Calculations on LiBa6SbN2 [P-6m2, #187] with r2SCAN+rVV10 yield a volume of the unit cell (Z = 1) of 348.5 Å³. With SevenNet-l3i5 (machine-learned potential), we obtain for NbMn8Fe3 [P3m1] a volume of the unit cell of 141.4 Å³ and a number of atoms in the cell of 12. With PET-MAD-S 1.6 (machine-learned potential), we obtain for Zn2BTaAs4 [I-4, #82] a volume of the unit cell (16 atoms) of 330.5 Å³. Calculations on Au2ZnSiS4 [Pmn21, #31] with PBEsol+D3 yield a volume of the unit cell (16 atoms) of 312.6 Å³. Calculations on europium orthovanadate (EuVO4) [I41/amd, #141] with r²SCAN yield a volume of the unit cell of 334.3 Å³ and a number of formula units Z of 4. Calculations on cubic SrF2 [Fm-3m] with r2SCAN+rVV10 yield a volume of the unit cell (Z = 4) of 191.6 Å³. Calculations on cobalt titanium oxide (CoTi7O16) [P21/m, #11] with r²SCAN yield a volume of the unit cell (48 atoms) of 536.2 Å³. With r²SCAN, we obtain for Mg3AgZn2 [Cmmm] a volume of the unit cell (Z = 2) of 210.7 Å³. Calculations on the Nb-Ag compound Nb3Ag [Cmmm, #65] with r²SCAN yield a volume of the unit cell (Z = 2) of 142.1 Å³. Calculations on RbZnP [P63/mmc] with MACE-MPA-0 (machine-learned potential) yield a volume of the unit cell (6 atoms) of 164.7 Å³. With SevenNet-0 (machine-learned potential), we obtain for BaCaBiTaO6 [Cm, #8] a volume of the unit cell of 305.6 Å³ and a number of atoms in the cell of 20. With GGA-PBE, we obtain for MoPt2-type VPt2 a volume of the unit cell of 88.26 Å³ and a number of atoms in the cell of 6. Calculations on sodium lithium chromium fluoride (NaLiCr2F8) [Immm, #71] with PET-OMat-S (machine-learned potential) yield a volume of the unit cell of 302.0 Å³ and a number of formula units Z of 2. Calculations on strontium calcium mercury phosphide (SrCaHgP2) [Cmc21, #36] with HSE yield a volume of the unit cell of 497.4 Å³ and a number of formula units Z of 4. Calculations on Na2AgBi3ZrS8 [C2/m, #12] with MACE-MPA-0 (machine-learned potential) yield a volume of the unit cell of 745.1 Å³ and a number of formula units Z of 2. With r2SCAN+rVV10, we obtain for lanthanum bismuth ruthenium oxide (LaBiRuO5) [P-1, #2] a volume of the unit cell (16 atoms) of 222.7 Å³ and a volume per atom of 13.92 Å³. Calculations on NbSi5C6 [P3m1, #156] with PET-OMat-S (machine-learned potential) yield a volume of the unit cell (12 atoms) of 133.6 Å³. With GGA-PBEsol, we obtain for HgIn2Te4 [C2] a volume of the unit cell of 479.2 Å³ and a number of atoms in the cell of 14. Calculations on YSeH [P-6m2] with SCAN yield a volume of the unit cell (3 atoms) of 49.77 Å³. Calculations on titanium niobium oxide (TiNbO4) [I-4m2, #119] with GGA-PBE yield a volume of the unit cell of 150.9 Å³ and a number of formula units Z of 2. With GGA-PBEsol, we obtain for gallium aluminum arsenide (Ga2AlAs3) [Imm2, #44] a volume of the unit cell of 276.1 Å³ and a number of formula units Z of 2. With HSE, we obtain for the Li-Ca-Al-Bi compound LiCaAlBi2 [P2/m, #10] a volume of the unit cell (Z = 2) of 277.9 Å³ and a volume per atom of 27.79 Å³. Calculations on the Ir-Cu compound IrCu [R-3m, #166] with revPBE yield a volume of the unit cell (hexagonal axes) of 81.97 Å³, a number of formula units Z of 3 and a volume per atom of 13.66 Å³. With r²SCAN, we obtain for BeSiAs2 [Amm2] a volume of the unit cell of 609.1 Å³ and a number of formula units Z of 8.